DFT results

Crystal  Space group  System  Functional  Remark  Result
Sr10Bi4O3  I4/mmm  -  r2SCAN  -  crystallographic density Dx 5.82 g/cc; energy above the lowest-energy combination of other phases 86 meV atom⁻¹; cohesive energy per atom 3.77 eV/atom; DOS(EF) 0.38 per eV per atom
cubic MnRuZnGa  F-43m  spins parallel  r2SCAN  -  N(E) within ~0.4 eV of EF 0.387 states/eV per atom; electron spin polarization in an energy window around EF -28.75 %; largest atomic spin magnetic moment 3.512 μB
GeSi2C2Sn  P3m1  +1.8% shear strain between [1-100] and [11-20]  r2SCAN  doubtful  orientationally averaged unscreened plasma frequency 2.481 eV
orthorhombic Hg4SSe2Te  Pmm2  -  LDA  -  volume 28.6 Å³/atom
monoclinic CaRuN3  P2/m  -  r2SCAN  -  Ru quadrupolar coupling constant CQ (absolute value) 106 MHz; highest Ru NQR frequency 31.3 MHz
monoclinic Sc6Ir2O  P2_1/c  -  r2SCAN  -  electric field gradient Vzz at O -1.02 ×10²¹ V/m²; η of the EFG at O 0.95; O quadrupolar coupling constant CQ (absolute value) 0.628 MHz; highest O NQR frequency 0.168 MHz
rhombohedral Na2V3Br8  R-3m  -  r2SCAN+U+rVV10  -  calculated direct gap Eg^dir 2.99 eV
amorphous Si31Se64Te5  -  -  r2SCAN+rVV10  a learned potential made the glass  dens. 3.363 g/cc; modulus of elasticity 11.924 GPa; average coordination number 2.630; average nearest-neighbor bond length 2.312 angstrom; energy of formation -0.362 eV/atom
tetragonal La2RuCu3Sn4  P-4m2  -  r2SCAN  -  stiffness coefficient c11 123 GPa; stiffness coefficient c12 66.8 GPa; stiffness coefficient c13 73.1 GPa; stiffness coefficient c33 130 GPa; stiffness coefficient c44 35.9 GPa; stiffness coefficient c66 42.5 GPa
orthorhombic Ti7Co6Cu2Sb8  Imm2  -  r2SCAN  -  net magnetic moment μ 0.00 μ_B/atom
monoclinic La2Ru2CP2  C2/m  -  r2SCAN  -  Fermi-level DOS projected onto La 5d orbitals (per eV per La atom) 0.57; Fermi-level DOS projected onto La 4f orbitals (per eV per La atom) 0.14; Fermi-level DOS projected onto Ru 4d orbitals (per eV per Ru atom) 0.66; Fermi-level DOS projected onto C 2p orbitals (per eV per C atom) 0.23; Fermi-level DOS projected onto P 3p orbitals (per eV per P atom) 0.23
CdZnSb4  P21/c  -  strained cells' stresses (r2SCAN+rVV10)  -  longitudinal modulus M passed to AMSET 69 GPa
cubic PdBiSb  P2_13  -  r2SCAN  -  colour parameter L* 85; color coordinate a* 1; CIE b* 0.00; CIELAB chroma 1
cubic Bi3AlO  Pm-3m  -  AM05  -  N(E) within ~0.2 eV of EF 0.639 states/eV per atom
Sc16RuGa6Al9  Fm-3m  -  r2SCAN  -  formation energy -0.55 eV/atom
ilmenite-type ZnSnO3  R-3  O vacancy  r2SCAN with HSE06 band edges  further charges may be stable  0–0 transition energy for hole capture starting from charge state +1 2.51 eV; E_rel (h⁺ capture at q = +1) 1.16 eV; avg. phonon energy (h⁺ capture at q = +1) 39 meV; lower-bound estimate of the Huang–Rhys parameter S for hole trapping in charge state +1 29.6; classical barrier for nonradiative hole capture in charge state +1 0.39 eV; PL band maximum ħω_max for radiative capture of a VBM hole in charge state +1 1.35 eV